Ru-Al compound RuAl₂ [P4/mmm, No. 123] by GGA-PBE → unit cell volume 51.42 Å³, number of atoms in the cell 3
Pd-Ag-Au compound Pd₂₀AgAu₃ [I4/mmm, No. 139] by r²SCAN → unit-cell volume (Z = 2) 735.7 Å³, volume per atom 15.33 Å³
TaAsP [C2/m, No. 12] by MACE-MPA-0 (machine-learned potential) → unit cell volume (12 atoms) 202.8 Å³, volume per atom 16.90 Å³
GdOBr [Pmmn, No. 59] by r2SCAN+rVV10 → unit cell volume 146.5 Å³, number of formula units Z 2
1T-CoTe₂ by GGA-PBEsol → unit cell volume (Z = 1) 64.77 Å³
Hg₂SnGeAs₄ [I4̄2m, No. 121] by r2SCAN+SOC → unit cell volume 429.0 Å³, number of atoms in the cell 16, volume per atom 26.81 Å³
β-Cu2HgI4 [I-42m] by PET-OMAD-S (machine-learned potential) → cell volume V 446.4 Å³, number of formula units Z 2
Ti-V-Pt compound TiVPt₁₄ [Imm2, No. 44] by r²SCAN → unit cell volume 486.1 Å³, number of atoms in the cell 32
calcium yttrium scandium selenide (Ca₄YScSe₆) [C2/m, No. 12] by r²SCAN → unit-cell volume (Z = 2) 586.6 Å³, volume per atom 24.44 Å³
Cs₂Cd₂OSe₂ [C2/m, No. 12] by SevenNet-0+D3(BJ) (machine-learned potential) → volume of the unit cell 414.1 Å³, number of formula units Z 2, volume per atom 29.58 Å³
Ta2RuCN2 [Pm] by r²SCAN → volume of the conventional unit cell (Z = 1) 68.81 Å³
magnesium zinc telluride (Mg₅ZnTe₆) [P31m, No. 157] by GGA-PBEsol → conventional cell volume 388.5 Å³, number of atoms in the cell 12
strontium manganese nitride (SrMn₇N₁₀) [Pc, No. 7] by r²SCAN → conventional cell volume 484.6 Å³, number of atoms in the cell 36
Ti₂AlC MAX phase [P6₃/mmc, No. 194] by r²SCAN → volume of the conventional unit cell 110.8 Å³, number of formula units Z 2, volume per atom 13.86 Å³
Ta-Nb compound Ta₄Nb₅ [P3̄m1, No. 164] by HSE12s → cell volume (Z = 1) 161.5 Å³, volume per atom 17.94 Å³
barium lead tin fluoride (BaPbSn₂F₈) [Imm2, No. 44] by SevenNet-0 (machine-learned potential) → cell volume (Z = 2) 458.0 Å³
lithium iron oxide (Li₃Fe₂O₅) [C2/m, No. 12] by r2SCAN+U → cell volume V 171.8 Å³, number of formula units Z 2
columbite CaNb₂O₆ by r2SCANh → conventional cell volume (36 atoms) 449.6 Å³, volume per atom 12.49 Å³
lutetium yttrium hydride (LuY₂H₄) [R3̄m, No. 166] by r²SCAN → conventional cell volume (hexagonal axes, 42 atoms) 607.3 Å³
Si2ON2 [Cmc21] by GGA-PBEsol → conventional cell volume 239.4 Å³, number of formula units Z 4
Hg₂SiTe₄ [I4̄, No. 82] by r²SCAN → conventional cell volume 462.6 Å³, number of atoms in the cell 14
Hf3Te2Se [R32] by optB88-vdW → volume of the conventional unit cell (hexagonal axes) 408.0 Å³, number of formula units Z 3
As₈Se₃ [R3̄m, No. 166] by r2SCAN+rVV10 → conventional cell volume (hexagonal axes) 748.1 Å³, number of atoms in the cell 33
mercury gallium selenide (HgGa₂Se₄) [P4̄2m, No. 111] by HISS → unit cell volume (Z = 1) 180.2 Å³
magnesium niobium vanadium oxide (MgNb₄VO₁₂) [P1, No. 1] by r2SCAN+U → cell volume V 218.9 Å³, number of atoms in the cell 18
cesium niobium oxide (CsNbO₃) [P4mm, No. 99] by TPSSh → volume of the unit cell 90.83 Å³, number of formula units Z 1, volume per atom 18.17 Å³
ZrLiSi [P-6m2] by HSE → conventional cell volume (Z = 1) 47.71 Å³
Sc5Sb4Se [I4/m] by r²SCAN → volume of the unit cell 489.2 Å³, number of atoms in the cell 20
calcium germanide (CaGe₂) [P3̄m1, No. 164] by PET-OMat-S (machine-learned potential) → unit cell volume 70.97 Å³, number of formula units Z 1, volume per atom 23.66 Å³
Li₂Mg₄GeAs₂ [P3̄m1, No. 164] by r²SCAN → unit cell volume (Z = 2) 367.0 Å³, volume per atom 20.39 Å³
Nb3AlC [Cmcm] by GGA-PBEsol → cell volume (20 atoms) 294.8 Å³
Ca4Al2N [I41/amd] by GGA-PBEsol → unit-cell volume (Z = 4) 651.4 Å³